Calculated properties

| Crystal | Symmetry | Theory | Result |
|---|---|---|---|
| TaNi2Cu | I4/mmm | MACE-MPA-0 (machine-learned potential) | cell volume V (Z = 2) 102.6 Å³; volume per atom 12.83 Å³ |
| K2AgInF6 | R-3, rhombohedral | DFT-r2SCAN | unit-cell volume (hexagonal axes, Z = 3) 499.5 Å³ |
| Zr4Co2In5 | P2/m | DFT-r2SCAN | conventional cell volume (11 atoms) 223.3 Å³ |
| Cd3Zn2Sn | P4/mmm, tetragonal | SOGGA | volume of the unit cell (Z = 1) 116.8 Å³ |